Calculated properties

Formula	Symmetry	Theory	Result
rhombohedral SrReF6	R-3	PBEsol	conventional cell volume (hexagonal axes, Z = 3) 486.4 Å³
orthorhombic YAu2Al5	Immm	r2SCAN	cell volume V (16 atoms) 295.8 Å³
cubic Cu6BSn2	Fm-3m	HSE12	unit cell volume (Z = 4) 504.4 Å³
rhombohedral LaLu4AgS8	R3m	HSE06	unit cell volume (hexagonal axes, Z = 3) 1080 Å³
monoclinic InAl2As3	Cc	HSE06+D3	unit-cell volume (24 atoms) 567.6 Å³; volume per atom 23.65 Å³
Al4NPAs2	Cm	GFN1-xTB (tight binding)	cell volume (16 atoms) 301.6 Å³
rhombohedral InSeF	R3m	r2SCAN+rVV10	conventional cell volume (hexagonal axes) 169.7 Å³; number of atoms in the cell 9; volume per atom 18.85 Å³
orthorhombic IrPb	Cmcm	PET-OMAD-S (machine-learned potential)	unit-cell volume 166.1 Å³; number of atoms in the cell 8